With PBEsol+DMFT, we obtain for the CaPdBi(100) surface (Pnma, no. 62) (3.7 Å film) an electronic heat capacity coefficient γ of 3.534 mJ/(mol K²).
With r²SCAN+rVV10, we obtain for amorphous HfO2–Al2O3–ZrO2 (66.7 mol% HfO2, 11.1 mol% Al2O3, 22.2 mol% ZrO2) (remark: a learned potential made the glass) a vibrational entropy at 300 K of 2.25 k_B per atom and a zero-point energy of 71.9 meV/atom.
With r²SCAN, we obtain for Co3GaSn5 (C2/m) an energy above hull of 123 meV/atom, a cohesive energy of 3.62 eV/atom, a states at Fermi level of 0.23 per eV per atom, an unenhanced Sommerfeld coefficient of 4.86 mJ/(mol K²), a density of 7.53 g/cm³ and a formation energy with spin-orbit coupling of 0.082 eV/atom.
Calculations on HfFeAl5 (P4/mmm) with PBEsol+DMFT yield an electronic heat capacity coefficient γ of 7.833 mJ/(mol K²).